With r2SCAN+rVV10, we obtain for monoclinic K2HgPdBr6 (P21/c) a theoretical Eg^dir of 1.26 eV and a theoretical Eg (with SOC) of 1.11 eV.
With DFT (PBEsol), we obtain for tetragonal ScZrSi2P2 (P4mm) (constrained to the ScZrSi2As2 lattice) a lowest Γ-point phonon frequency excluding acoustic modes (imaginary reported as negative) of 84.10 cm^-1.
With DD-PBE0+SOC, we obtain for tetragonal BeMgZn2Te4 (P-42m) a theoretical minimum direct band gap of 2.285 eV.
Calculations on the S–Si complex (SN–SiAl) in wurtzite AlN (P63mc) with DFT (r2SCAN) yield a binding energy Eb (positive means attraction) for S_{N}^{+1} + Si_{Al}^{+1} -> (S_{N}–Si_{Al})^{+2} of -0.66 eV and a binding energy Eb (positive means attraction) for S_{N}^{0} + Si_{Al}^{+1} -> (S_{N}–Si_{Al})^{+1} of 0.46 eV.
Calculations on cubic LaP(100) covered by hexagonal La(0001) with r2SCAN+rVV10 yield a shortest distance across the interface of 2.89 Å and a potential step due to the interface dipole of -0.0521 eV.
With r2SCAN shifted to the HSE06 gap, we obtain for monoclinic Cs4UO2(CO3)3 (C2/c) a n (λ = 589 nm, E at 45° to c) of 1.61, a nb(589 nm) of 1.69 and a refractive index n at 42° from [100] (λ = 589 nm) of 1.70.
Calculations on orthorhombic CrB4 (Immm) (uniaxial strain ∥ [100]: -1.6%) with DFT (r2SCAN) yield a distance from B to its farthest first-shell neighbor of 1.851 Å and an average transverse strain of 0.220 %.
Calculations on monoclinic K2CaGe2S4 (C2/m) with DFT (PBEsol) yield a ρ of 2.998 g/cc, an average nearest-neighbor distance ⟨dNN⟩ of 2.577 Å, an a of 16.06 Å, a b lattice parameter of 3.799 Å, a c of 8.021 Å and a β (conventional cell) of 117.5 °.
Calculations on PtVO4 (I41md) with r2SCAN+rVV10 yield an enthalpy of formation of -1.72 eV atom⁻¹.
With DFT (r2SCAN), we obtain for monoclinic Sr3Ag4Sn2 (C2/m) an unscreened free-electron (Drude) plasma energy of 3.19 eV, a lowest principal unscreened plasma frequency of 2.21 eV, a lowest plasmon energy of 10.64 eV, a plasmonic quality factor −ε1/ε2 at 633 nm of 0.19, a solar absorptivity of the opaque material of 44 % and a light transmittance τv of a 10 nm layer of 32 %.
With r2SCAN+U, we obtain for ZnScMo3O8 (Cc) an atomic volume of 12.1 Å³ per atom.
With r2SCAN+SOC, we obtain for a neutral Pd vacancy (site 1 of 3) in PtPd3Ni4Si8 (Pm) (32-atom cell, from the pure elements) (remark: doubtful: it includes the strain energy of another functional's geometry) an energy of formation of 2.42 eV.
With r2SCAN+rVV10, we obtain for amorphous (Hf0.6Zr0.28Ti0.12)O2 (remark: a learned potential made the glass) a Cahill–Pohl κ_min at room temperature of 0.98 W/mK, a high-temperature amorphous limit of thermal conductivity (Cahill–Pohl) of 1.1 W/mK, a longitudinal elastic wave speed of 5.21 km/s and a shear wave speed of 2.69 km/s.
Calculations on orthorhombic BaSrCdAs2 (Cmc21) with DFT (PBEsol) yield a lowest Γ-point phonon frequency excluding acoustic modes (imaginary reported as negative) of 61.42 cm^-1.
Calculations on monolayer MoS2/IrTe2 with r2SCAN+rVV10 yield a WF of the contact of 5.10 eV.
With DFT (r2SCAN), we obtain for tetragonal BaZn2Sn2O7 (I4/mmm) (remark: without LO-TO splitting) an ω_max(Γ) of 736 cm^-1.